HSE06 hybrid DFT gives a niobium-on-hafnium substitution (NbHf) in Hf2N2Se [No. 194] a transition level above valence band (+1/0) of 1.46 eV and a transition level below conduction band (+1/0) of 0.01 eV.
HSE06 hybrid DFT gives Sn on In's site in SrIn2S4 [Fddd] (site 32h at 0.12 0.25 0.49) (remark: further charges may be stable) a transition level above valence band (+1/-1) of 2.53 eV and a transition level below conduction band (+1/-1) of 0.69 eV.
HSE06 hybrid DFT predicts that Cl on O's site in LaTa3O9 [Pnma] (site 4c at 0.44 0.25 0.52) has a transition level above valence band (+1/-1) of 3.86 eV and a transition level below conduction band (+1/-1) of 0.44 eV.
DD-RSH-CAM gives an oxygen-on-chlorine antisite (OCl) in PbFCl-type NdOCl (remark: 4f levels left out) a transition level above valence band (0/-1) of 3.51 eV and a transition level below conduction band (0/-1) of 3.73 eV.
HSE06 hybrid DFT predicts that Zr vacancy in ZrO2 [Pca21] has a transition level above valence band (+2/+1) of 0.57 eV, a transition level below conduction band (+2/+1) of 4.93 eV, a transition level above valence band (+1/0) of 1.38 eV, a transition level below conduction band (+1/0) of 4.13 eV, a transition level above valence band (0/-1) of 1.55 eV and a transition level below conduction band (0/-1) of 3.96 eV.
HSE06 hybrid DFT gives Sn on Sb's site in half-Heusler YPdSb [F-43m] a transition level above valence band (0/-1) of 0.01 eV and a transition level below conduction band (0/-1) of 0.42 eV.
In experiments on SiC (4H, P63mc), the defect level below the conduction band is 93 meV (for P, donor, deeper of two levels). In experiments on SiC (6H, P63mc), the defect level below the conduction band is 0.085 eV (for P, donor, shallower of two levels). HSE06 hybrid DFT gives a phosphorus-on-carbon substitution (PC) in 2H-SiC [No. 186] (remark: further charges may be stable) a transition level above valence band (+1/0) of 3.11 eV and a transition level below conduction band (+1/0) of 0.05 eV.
r2SCAN with HSE06 band edges gives a chlorine-on-oxygen substitution (ClO) in calcite-type ZnCO3 a transition level above valence band (+1/-1) of 3.90 eV and a transition level below conduction band (+1/-1) of 1.93 eV.
HSE06 hybrid DFT gives a defect pair of an aluminum-on-yttrium substitution and a fluorine-on-oxygen substitution (AlY–FO) in cubic Y2O3 [No. 206] a transition level above valence band (+2/+1) of 0.64 eV, a transition level below conduction band (+2/+1) of 5.02 eV, a transition level above valence band (+1/0) of 4.99 eV, a transition level below conduction band (+1/0) of 0.67 eV, a transition level above valence band (0/-1) of 5.03 eV and a transition level below conduction band (0/-1) of 0.63 eV.
HSE06 hybrid DFT predicts that Ba on Rb's site in Rb2Hg2SnTe4 [C2/m] has a transition level above valence band (+1/0) of 0.75 eV and a transition level below conduction band (+1/0) of 0.00 eV.
r2SCAN with HSE06 band edges predicts that a vanadium vacancy (Vac_V) in VAlO4 [No. 2] (on the 2i (0.0, 0.5, 0.76) site) (remark: further charges may be stable) has a transition level above valence band (+1/0) of 2.42 eV, a transition level below conduction band (+1/0) of 2.29 eV, a transition level above valence band (0/-1) of 2.72 eV, a transition level below conduction band (0/-1) of 1.99 eV, a transition level above valence band (-1/-3) of 3.68 eV and a transition level below conduction band (-1/-3) of 1.03 eV.
HSE06 hybrid DFT predicts that a magnesium-on-indium substitution (MgIn) in In3CuP2Te2 [No. 115] (Wyckoff position 1d (0, 0, 0.5)) has a transition level above valence band (0/-1) of 0.04 eV and a transition level below conduction band (0/-1) of 0.76 eV.
DD-RSH-CAM predicts that a lithium-on-zinc substitution (LiZn) in ZnBeGe2As4 [No. 82] has a transition level above valence band (0/-1) of 0.03 eV and a transition level below conduction band (0/-1) of 1.31 eV.
HSE06 hybrid DFT gives an aluminum-on-germanium substitution (AlGe) in a-Ge33.33O66.67 (mean value for the sites sampled) (remark: this method failed its lab check; a learned potential made the glass) a transition level above valence band (0/-1) of 1.58 eV and a transition level below conduction band (0/-1) of 3.65 eV.
r2SCAN with HSE06 band edges gives an arsenic interstitial (As_i) in α-Mg3As2 (remark: further charges may be stable) a transition level above valence band (+3/+2) of 0.43 eV, a transition level below conduction band (+3/+2) of 1.62 eV, a transition level above valence band (+2/+1) of 0.51 eV, a transition level below conduction band (+2/+1) of 1.54 eV, a transition level above valence band (0/-1) of 1.11 eV and a transition level below conduction band (0/-1) of 0.94 eV.
r2SCAN with HSE06 band edges gives a fluorine-on-selenium substitution (FSe) in OsSbSe [No. 14] a transition level above valence band (+1/0) of 0.83 eV, a transition level below conduction band (+1/0) of 0.96 eV, a transition level above valence band (0/-1) of 0.89 eV and a transition level below conduction band (0/-1) of 0.90 eV.